Computed values

Calculations on Bi₆MnTe₁₀ (R-3m) with r²SCAN+rVV10 yield a mean combined spin moment of each Mn atom and the polarization it induces of 5 μ_B.
Calculations on CrO (Cccm) with DFT-r2SCAN yield a mean combined spin moment of each Cr atom and the polarization it induces of 3.58 μ_B.
With r²SCAN+U, we obtain for EuTiO₃ (I4/mcm) a mean combined spin moment of each Eu atom and the polarization it induces of 6.99 μ_B.
With r²SCAN+U, we obtain for Ac₂MgCrO₆ (P2₁/c) a mean combined spin moment of each Cr atom and the polarization it induces of 2 μ_B.
With r²SCAN+U+rVV10, we obtain for AlMoBr₇ (Pc) a mean combined spin moment of each Mo atom and the polarization it induces of 2 μ_B.
With r²SCAN+U, we obtain for MnHfF₆ (Fm-3m) a mean combined spin moment of each Mn atom and the polarization it induces of 5 μ_B.
Calculations on EuMg₂OsH₈ (P-3m1) with r²SCAN+U yield a mean combined spin moment of each Eu atom and the polarization it induces of 7 μ_B.
Calculations on MnV2O5 (Cmcm) with r²SCAN+U yield a mean combined spin moment of each Mn atom and the polarization it induces of 5 μ_B and a mean combined spin moment of each V atom and the polarization it induces of 1 μ_B.